LiCo3C [Pm-3m, no. 221]; PBEsol; unit cell volume (Z = 1): 49.75 Å³
Mn2PCl [R-3m]; PBE; unit cell volume (hexagonal axes): 214.2 Å³; number of atoms in the cell: 12
MgS2O6Cl2 [P-3, no. 147]; optB86b-vdW; unit cell volume (11 atoms): 204.7 Å³
Sn5ZnSe5Te [Pmm2, no. 25]; r2SCAN; volume of the conventional unit cell: 333.9 Å³; number of formula units Z: 1
wurtzite InN [P6_3mc, no. 186]; RPBE; unit cell volume: 65.88 Å³; number of formula units Z: 2; volume per atom: 16.47 Å³
Mn5Al4Bi [P4/nmm, no. 129]; r2SCAN; unit cell volume: 325.8 Å³; number of formula units Z: 2; volume per atom: 16.29 Å³
AlTiTaN4 [I-4m2]; r2SCAN; unit cell volume (Z = 2): 146.4 Å³
MgZnSe2 [R3m, no. 160]; r2SCAN; unit-cell volume (hexagonal axes): 293.3 Å³; number of atoms in the cell: 12; volume per atom: 24.44 Å³
InCl [Cmcm]; r²SCAN+rVV10; cell volume (Z = 4): 225.0 Å³
awaruite (Ni3Fe); PBEsol; unit cell volume (Z = 1): 42.42 Å³
Pb2CdO2I2 [C2/m, no. 12]; rVV10; unit cell volume (Z = 2): 368.6 Å³
Al2PSb [P-4m2, no. 115]; PET-OMAD-S (machine-learned potential); cell volume V: 97.71 Å³; number of formula units Z: 1
Sc4As3Se [Pm-3m, no. 221]; r2SCAN; cell volume: 163.9 Å³; number of atoms in the cell: 8
V13Rh3 [Amm2, no. 38]; r2SCAN; cell volume (Z = 2): 422.4 Å³
TiCu6Al [Pmm2, no. 25]; PET-OMat-S (machine-learned potential); volume of the unit cell (Z = 1): 101.0 Å³
GeSiO4 [Pc]; CHGNet 0.3.0+D3(BJ) (machine-learned potential); unit-cell volume: 172.7 Å³; number of formula units Z: 2